Within DFT (r2SCAN), Zr6MnCu in I4/mmm is found to have a color coordinate L* of 81, an a* (CIELAB colour) of 2, a CIELAB yellow-blue coordinate b* of 3 and a CIELAB chroma of 4.
Within DFT (r2SCAN), monoclinic Ni₂Zn₂Ga in C2/m is found to have a color coordinate L* of 73, an a* (CIELAB colour) of 6, a CIELAB yellow-blue coordinate b* of 2 and a CIELAB chroma of 6.
tetragonal NbMo₇ in P4/mmm was studied in DFT (r2SCAN), where its color coordinate L* equals 82, its a* (CIELAB colour) equals 0.00, its CIELAB yellow-blue coordinate b* equals 0.00 and its CIELAB chroma equals 0.00.
KAu in Pm-3m was studied in DFT (r2SCAN), where its color coordinate L* equals 65, its a* (CIELAB colour) equals -1, its CIELAB yellow-blue coordinate b* equals -3 and its CIELAB chroma equals 4.
Within DFT (r2SCAN), orthorhombic MoSi in Cmcm is found to have a color coordinate L* of 76, an a* (CIELAB colour) of -4, a CIELAB yellow-blue coordinate b* of 6 and a CIELAB chroma of 7.
rhombohedral K₂Na₃Pb in R3̄m was studied in DFT (r2SCAN), where its color coordinate L* equals 83, its a* (CIELAB colour) equals -2, its CIELAB yellow-blue coordinate b* equals 4 and its CIELAB chroma equals 5.
Within DFT (r2SCAN), orthorhombic NbPd₂ in Immm is found to have a color coordinate L* of 78, an a* (CIELAB colour) of 2, a CIELAB yellow-blue coordinate b* of 0.00 and a CIELAB chroma of 2.
AgZnIn4 in P4/mmm was studied in DFT (r2SCAN), where its color coordinate L* equals 94, its a* (CIELAB colour) equals -1, its CIELAB yellow-blue coordinate b* equals 3 and its CIELAB chroma equals 3.
BaAg6Al4 in P-6m2 was studied in DFT (r2SCAN), where its color coordinate L* equals 84, its a* (CIELAB colour) equals 3, its CIELAB yellow-blue coordinate b* equals 1 and its CIELAB chroma equals 3.
Sc3Zn4Ge2 in P-62m was studied in DFT (r2SCAN), where its color coordinate L* equals 78, its a* (CIELAB colour) equals -2, its CIELAB yellow-blue coordinate b* equals -1 and its CIELAB chroma equals 2.
Within DFT (r2SCAN), tetragonal TiGeAs in P4/nmm is found to have a color coordinate L* of 76, an a* (CIELAB colour) of 2, a CIELAB yellow-blue coordinate b* of -5 and a CIELAB chroma of 5.
Within DFT (r2SCAN), monoclinic La₈CuZn₂ in C2/m is found to have a color coordinate L* of 87, an a* (CIELAB colour) of -2, a CIELAB yellow-blue coordinate b* of 2 and a CIELAB chroma of 3.
Within DFT (r2SCAN), tetragonal ScNbCu in P4/nmm is found to have a color coordinate L* of 78, an a* (CIELAB colour) of 2, a CIELAB yellow-blue coordinate b* of 1 and a CIELAB chroma of 2.
Within DFT (r2SCAN), Heusler Ru₂TiGa is found to have a color coordinate L* of 77, an a* (CIELAB colour) of -1, a CIELAB yellow-blue coordinate b* of 0.00 and a CIELAB chroma of 1.
monoclinic La₆P₃OS₂ in C2/m was studied in r²SCAN+rVV10, where its color coordinate L* equals 54, its a* (CIELAB colour) equals -9, its CIELAB yellow-blue coordinate b* equals -9 and its CIELAB chroma equals 13.
Within DFT (r2SCAN), Hf4PtGe in P4/mcc is found to have a color coordinate L* of 77, an a* (CIELAB colour) of 0.00, a CIELAB yellow-blue coordinate b* of 3 and a CIELAB chroma of 3.